Calculated properties

Q: What does PBEsol give for Pt₄Co₄Ge [I4/mmm]?
A: The lowest optical phonon at the zone centre (negative if imaginary) is 89.80 cm⁻¹.

Task: estimate the PBEsol result for Sr₂CuGe [R3m].
Answer: lowest optical phonon at the zone centre (negative if imaginary) 76.90 cm⁻¹, resistivity from phonons at 300 K (in the basal plane) 47.54 μΩ cm, resistivity from phonons at 300 K (along c) 672.7 μΩ cm, electron-phonon coupling constant λ 0.429 and electrons' mean free path at 300 K 3.972 nm

Task: estimate the SevenNet-l3i5 (machine-learned potential) result for CdIn4Sb4Se [R3m].
Answer: lowest optical phonon at the zone centre (negative if imaginary) 21.23 cm⁻¹

Q: What does r2SCAN give for NaMgRhH₆ [F4̄3m]?
A: The lowest optical phonon at the zone centre (negative if imaginary) is 133.8 cm⁻¹, the mean electronic relative permittivity is 4.182, the long-wavelength refractive index (mean over directions) is 2.045 and the birefringence (extraordinary less ordinary index) is 0.000.

Q: What does r2SCAN give for Ag2Sn3 [P-3m1]?
A: The lowest optical phonon at the zone centre (negative if imaginary) is 46.85 cm⁻¹.

Task: estimate the PBEsol result for Hg₄ZnSe₂Te₃ [Imm2].
Answer: lowest optical phonon at the zone centre (negative if imaginary) 14.56 cm⁻¹

Task: estimate the PBEsol result for Zr₂VB₄ [Immm] (biaxial ε∥ = +2.4%, (001) plane).
Answer: lowest optical phonon at the zone centre (negative if imaginary) 175.8 cm⁻¹

Task: estimate the r2SCAN result for CMo₂ [P3̄m1] (biaxial ε∥ = -0.75%, (101̄0) plane).
Answer: lowest optical phonon at the zone centre (negative if imaginary) 195.7 cm⁻¹